Formula	Space group	Functional	Result
Na9Au2Sb4	R-3m	r2SCAN	unit cell volume (hexagonal axes) 1313 Å³; number of formula units Z 3
AuBiS2	P3m1	PET-OMat-S (machine-learned potential)	unit cell volume (Z = 1) 114.6 Å³